With r2SCAN, we obtain for BaCaTi2O6 [P4/mmm, #123] a volume of the conventional unit cell of 121.2 Å³ and a number of atoms in the cell of 10.
With PET-MAD-S 1.6 (machine-learned potential), we obtain for Y2GaTe [R-3m, #166] a unit-cell volume (hexagonal axes) of 335.7 Å³ and a number of formula units Z of 3.
With r2SCAN, we obtain for ZrFeCoSi2 [I-4m2] a unit cell volume (10 atoms) of 134.2 Å³ and a volume per atom of 13.42 Å³.
Calculations on Ta2HfVC3 [P1, #1] with PBEsol yield a volume of the conventional unit cell of 84.56 Å³ and a number of atoms in the cell of 7.
With PBE, we obtain for ScGa2Al3N6 [C2/m, #12] a volume of the unit cell of 225.7 Å³, a number of atoms in the cell of 24 and a volume per atom of 9.404 Å³.
Calculations on HBr phase III [Cmc2_1, #36] with r2SCAN+D3(BJ) (remark: doubtful) yield a volume of the conventional unit cell of 175.7 Å³, a number of atoms in the cell of 8 and a volume per atom of 21.96 Å³.
Calculations on CaMg3Cu [Pnma, #62] with r2SCAN yield a cell volume (Z = 4) of 464.6 Å³ and a volume per atom of 23.23 Å³.
Calculations on CuNiF5 [C2] with r2SCAN+U yield a unit-cell volume of 303.2 Å³ and a number of atoms in the cell of 28.
Calculations on Rb2ZnCl4 [Pnma] with r2SCAN+rVV10 yield a cell volume (Z = 4) of 819.3 Å³ and a volume per atom of 29.26 Å³.
With vdW-DF3-opt2, we obtain for Ba3SbTe [P3m1] a unit cell volume of 258.4 Å³ and a number of formula units Z of 1.
Calculations on Ta2VSiC [Cmcm] with r2SCAN yield a unit cell volume (Z = 4) of 267.8 Å³ and a volume per atom of 13.39 Å³.
With PET-OMAD-S (machine-learned potential), we obtain for Mg2STe [R3m, #160] a unit cell volume (hexagonal axes) of 330.3 Å³ and a number of formula units Z of 3.
Calculations on RuPoBr6 [P-1] with HSE06+D3 yield a volume of the unit cell of 916.5 Å³ and a number of formula units Z of 4.
Calculations on Pb2GeSiO8 [C2/m] with PBE yield a volume of the conventional unit cell (24 atoms) of 279.4 Å³.
With r2SCAN, we obtain for Li2HgCr2O8 [C2/m] a volume of the conventional unit cell (26 atoms) of 319.5 Å³ and a volume per atom of 12.29 Å³.
With r2SCAN, we obtain for CsCl-type MgLa a volume of the conventional unit cell of 62.89 Å³ and a number of atoms in the cell of 2.
Calculations on NaCrTi2O6 [Cmmm] with r2SCAN+U yield a unit cell volume (Z = 2) of 220.2 Å³ and a volume per atom of 11.01 Å³.
Calculations on CdSn3S2Se2 [R-3m, #166] with PET-OMAD-S (machine-learned potential) yield a unit-cell volume (hexagonal axes, 24 atoms) of 572.8 Å³.
Calculations on WHfTe4 [Cm, #8] with rVV10 yield a unit cell volume (12 atoms) of 337.7 Å³ and a volume per atom of 28.14 Å³.
Calculations on InGaO3 [R-3, #148] with PBE yield a volume of the unit cell (hexagonal axes, 30 atoms) of 347.6 Å³.
With PET-OMat-S (machine-learned potential), we obtain for NaFeGe2O6 [C2/c] (remark: not the ground state) a conventional cell volume of 489.7 Å³ and a number of atoms in the cell of 40.
Calculations on BaSO4 [Cmcm] with r2SCAN yield a conventional cell volume (24 atoms) of 393.4 Å³.
Calculations on LiMnH3 [Pm-3m] with r2SCAN yield a unit cell volume of 41.10 Å³ and a number of formula units Z of 1.
Calculations on Hf2TiN3 [P21/m] with PET-OMAD-S (machine-learned potential) yield a unit cell volume (Z = 2) of 128.7 Å³ and a volume per atom of 10.72 Å³.